Calculated properties

| crystal | symmetry | theory | remark | result |
|---|---|---|---|---|
| Ti3S4 | C2/m | r2SCAN meta-GGA | the magnetic order is undecided | total spin moment per formula unit 1.21 μB |
| TmIr3B2 | P6/mmm | DFT (PBE) | 4f moments left out | total spin moment per formula unit 0.00 μB |
| WY<sub>3</sub>O<sub>7</sub> | Cmcm, no. 63 | r²SCAN+U | the magnetic order is undecided | magnetic moment 1.00 μB per formula unit |
| Li2CrI4 | C2/m | DFT (PBEsol) | - | magnetic moment 0.00 μB per formula unit |
| Fe<sub>4</sub>ZrMg | F-43m, no. 216 | DFT (PBEsol) | - | magnetic moment per formula unit 5.53 μB |
| SnMg<sub>3</sub>P<sub>2</sub>Se<sub>2</sub> | Pmc2<sub>1</sub>, no. 26 | r²SCAN+rVV10 | - | total spin moment 0.00 μB/formula unit |
| GaSr<sub>3</sub>Na<sub>3</sub>P<sub>4</sub> | P6<sub>3</sub>mc, no. 186 | r2SCAN meta-GGA | - | net magnetic moment 0.00 μB/formula unit |
| Co<sub>3</sub>Si | Cmcm, no. 63 | DFT-LDA | - | total magnetization per formula unit 2.52 μ_B |
| Zn<sub>3</sub>Mn<sub>2</sub>Hf | P4/mmm, no. 123 | HSE06 hybrid DFT | not the ground state | total magnetization per formula unit 8.52 μ_B |
| TlAg<sub>2</sub>P<sub>2</sub> | Cmcm, no. 63 | r2SCAN meta-GGA | - | net magnetic moment 0.00 μB per formula unit |
| ZrCrB | P4/nmm | r2SCAN meta-GGA | - | total magnetic moment per formula unit 0.00 μB |
| Fe<sub>4</sub>TiZr | F-43m, no. 216 | r2SCAN meta-GGA | - | magnetic moment 6.90 μB per formula unit |
| SrNiAlO4 | C2 | r2SCAN meta-GGA | - | magnetic moment 0.00 μB/formula unit |
| SrCu4Ag | Cmmm | r2SCAN meta-GGA | - | net magnetic moment 0.00 μB per formula unit |
| P<sub>2</sub>Se<sub>3</sub> | P2<sub>1</sub>/c, no. 14 | r²SCAN+rVV10 | - | M<sub>tot</sub> 0.00 μB per formula unit |
| VCa<sub>5</sub>O<sub>6</sub> | C2/m, no. 12 | r²SCAN+U | - | magnetic moment 0.00 μB/formula unit |
| RhLiNa<sub>2</sub>H<sub>4</sub> | I4/mmm, no. 139 | PBE0 | - | total magnetic moment per formula unit 0.00 μB |
| Lu<sub>3</sub>Ca<sub>2</sub>N<sub>4</sub> | C2/m, no. 12 | r2SCAN meta-GGA | the magnetic order is undecided | net magnetic moment 1.00 μB/formula unit |
| TcAlLaO<sub>5</sub> | C2/c, no. 15 | r2SCAN meta-GGA | - | magnetic moment 0.00 μB/formula unit |
| CrTa<sub>2</sub> | I4/mmm, no. 139 | r²SCAN+rVV10 | - | magnetic moment per formula unit 0.41 μB |
| Co<sub>4</sub>TaP<sub>2</sub> | P4<sub>2</sub>/mnm, no. 136 | r2SCAN meta-GGA | - | total spin moment 4.54 μB per formula unit |
| CuBi<sub>3</sub>Ba<sub>4</sub>O<sub>12</sub> | Im-3m, no. 229 | r2SCAN meta-GGA | - | total spin moment per formula unit 0.50 μB |
| NiRh<sub>2</sub> | P-3m1, no. 164 | DFT (PBEsol) | another spin order may be lower | magnetic moment per formula unit 0.63 μB |
| MnBiCsCl<sub>6</sub> | P312, no. 149 | r²SCAN+U+rVV10 | the magnetic order is undecided | net moment per formula unit 5.00 μB |